## In3SbTe6 [P21/m]
r²SCAN+rVV10 results
first-neighbor distance r(In–Te): 2.78 Å
first-neighbor distance r(Sb–Te): 2.90 Å

## Ba₃SrZn₂W₂O₁₂ [No. 160], H interstitial, in the growth that favours it most
r²SCAN with HSE06 band edges results
remark: further charges may be stable
formation energy at the VBM for charge state +1: -1.68 eV
formation energy at the VBM for charge state 0: 1.98 eV
formation energy at the VBM for charge state -1: 6.63 eV

## Sc3PtGa5 [P-62m]
mBEEF results
average DOS within approximately ±0.2 eV of the Fermi level: 0.240 states/eV per atom

## SrLa₄Mg₅ [No. 123]
DFT-r2SCAN results
μ0M: 0.007 T
Fermi-level spin polarization: 21 %

## CuClF₁₀ [No. 14]
r²SCAN+rVV10 results
electron density-of-states effective mass: 2.8 mₑ
effective density of states for electrons at room temperature: 1.2e+20 per cm³
splitting between the lowest and second-lowest conduction bands: 0.15 eV
effective mass of a hole (m*h): 34 mₑ
valence-band density-of-states effective mass: 17 mₑ
effective DOS Nv (T = 300 K): 1.7e+21 per cm³

## InB4Sb5 [Cm], Al substituting for B (site 2 of 2), 1 in 12
optB88-vdW results
average DOS within approximately ±0.4 eV of the Fermi level: 0.084 states/eV per atom

## substitutional Zr on the Ni site at the NiSi₀.₅Ge₀.₅(010)/Si₀.₅Ge₀.₅(001) interface, 1.62×10¹⁴ per cm²
DFT-HSE06 results
remark: another sort of site lies lower; a lone dopant may differ; an idealized interface; the same calculation in r2SCAN failed its lab check
electron barrier height: 0.54 eV
hole Schottky barrier height: 0.38 eV

## BeZn₂Si₃As₆ [No. 5]
DFT-r2SCAN results
cell volume per atom: 20.6 Å^3/atom